Simulation summary

Hf8Zn2C3N3 in P-3m1 was studied in r²SCAN, where its R at λ = 450 nm equals 43 %, its R at λ = 550 nm equals 49 %, its R at λ = 633 nm equals 56 % and its R at λ = 650 nm equals 57 %.
Within r²SCAN, TiCu₆Zn₅ in No. 65 is found to have a R at λ = 450 nm of 65 %, a R at λ = 550 nm of 68 %, a R at λ = 633 nm of 67 % and a R at λ = 650 nm of 66 %.
MgIrSn in No. 129 was studied in r²SCAN, where its R at λ = 450 nm equals 42 %, its R at λ = 550 nm equals 46 %, its R at λ = 633 nm equals 51 % and its R at λ = 650 nm equals 51 %.
Fe₃Co₃Ga₂ in No. 47 was studied in r²SCAN, where its R at λ = 450 nm equals 51 %, its R at λ = 550 nm equals 55 %, its R at λ = 633 nm equals 57 % and its R at λ = 650 nm equals 57 %.
IrPdZnAl in No. 99 was studied in r²SCAN, where its R at λ = 450 nm equals 43 %, its R at λ = 550 nm equals 51 %, its R at λ = 633 nm equals 55 % and its R at λ = 650 nm equals 56 %.
Within r²SCAN, TiAgIn₂ in No. 123 is found to have a R at λ = 450 nm of 52 %, a R at λ = 550 nm of 51 %, a R at λ = 633 nm of 50 % and a R at λ = 650 nm of 50 %.
Mg₃In₃Sn₂ in No. 47 was studied in r²SCAN, where its R at λ = 450 nm equals 82 %, its R at λ = 550 nm equals 85 %, its R at λ = 633 nm equals 84 % and its R at λ = 650 nm equals 84 %.
Sr2Au2SbAs in P-6m2 was studied in r2SCAN+rVV10, where its R at λ = 450 nm equals 46 %, its R at λ = 550 nm equals 50 %, its R at λ = 633 nm equals 47 % and its R at λ = 650 nm equals 46 %.
Within r²SCAN, TiFeSi in No. 38 is found to have a R at λ = 450 nm of 50 %, a R at λ = 550 nm of 52 %, a R at λ = 633 nm of 54 % and a R at λ = 650 nm of 54 %.
Cr in Im-3m was studied in r²SCAN, where its R at λ = 450 nm equals 50 %, its R at λ = 550 nm equals 50 %, its R at λ = 633 nm equals 53 % and its R at λ = 650 nm equals 53 %.
La₂Mg₄IrAg in No. 38 was studied in r²SCAN, where its R at λ = 450 nm equals 57 %, its R at λ = 550 nm equals 58 %, its R at λ = 633 nm equals 60 % and its R at λ = 650 nm equals 60 %.
ordered In₀.₇₅Ga₀.₂₅Bi in No. 215 was studied in r2SCAN+rVV10, where its R at λ = 450 nm equals 49 %, its R at λ = 550 nm equals 55 %, its R at λ = 633 nm equals 58 % and its R at λ = 650 nm equals 59 %.